- Tb6Mg22Zr (R3m): DFT (r2SCAN) density 3.63 g/cm³, energy above competing phases 51 meV/atom, states at Fermi level 0.60 per eV per atom
- BiCuVO₆ (P1̄): r²SCAN+rVV10 density 5.64 g/cm³, energy above competing phases 103 meV/atom, cohesive energy 4.73 eV/atom
- BiMoO₄ (C2/c): r²SCAN+rVV10 density 7.71 g/cm³, energy above competing phases 57 meV/atom, cohesive energy 5.16 eV/atom, states at Fermi level 0.24 per eV per atom
- YPdF₇ (P2₁): DFT (r2SCAN) density 4.39 g/cm³, energy above competing phases 12 meV/atom, cohesive energy 4.35 eV/atom
- LaGaO₂ (P2₁): DFT (r2SCAN) density 6.03 g/cm³, energy above competing phases 65 meV/atom, cohesive energy 5.83 eV/atom, states at Fermi level 0.08 per eV per atom
- CdZn2Be2S5 (C2): r²SCAN+rVV10 density 3.87 g/cm³, energy above competing phases 26 meV/atom, cohesive energy 3.79 eV/atom
- a-Se-Sb-Si (15 at.% Sb and 15 at.% Si, balance Se): r²SCAN+rVV10 (remark: a learned potential made the glass) density 4.18 g/cm³
- Nb₄Cu₈Al₃Ga (I4/mmm): DFT (r2SCAN) density 7.736 g/cm³, mean distance to the nearest neighbour 2.582 Å, lattice constant a 5.670 Å, lattice constant c 13.76 Å, mean distance from Al to its 12 nearest neighbours 2.626 Å, mean distance from Ga to its 12 nearest neighbours 2.627 Å
- GaGeCN (P3m1): DFT (r2SCAN) density 6.00 g/cm³, energy above competing phases 211 meV/atom, cohesive energy 4.90 eV/atom
- amorphous La38Nb34Hf28 oxide: r²SCAN+rVV10 (remark: a learned potential made the glass) density 6.52 g/cm³
- Ti2W3N5 (C2): DFT (r2SCAN) density 12.10 g/cm³, cohesive energy 6.77 eV/atom, states at Fermi level 0.20 per eV per atom
- ZrCu5 (F-43m): DFT-PBEsol density 8.68 g/cm³, energy above competing phases 4 meV/atom, states at Fermi level 0.69 per eV per atom
- MoIr2 (Pmmn): DFT (r2SCAN) density 18.26 g/cm³, energy above competing phases 120 meV/atom, cohesive energy 6.87 eV/atom, states at Fermi level 0.64 per eV per atom
- a-As-Se-Te-Si (26 at.% Se, 18 at.% Te and 8 at.% Si, balance As): r²SCAN+rVV10 (remark: a learned potential made the glass) density 4.59 g/cm³
- Ba₃Sc₂Cu₂O₅Te₂ (I4/mmm): hybrid DFT (HSE06) density 6.133 g/cm³, mean distance to the nearest neighbour 2.387 Å, lattice constant a 4.231 Å, lattice constant c 29.16 Å, mean distance from the Te site to its 4 nearest neighbours 2.654 Å
- amorphous Si85Sc15 oxynitride with 27% N: a learned potential density 2.670 g/cm³, number density 76.268 atoms/nm³, mean coordination of the cations 4.199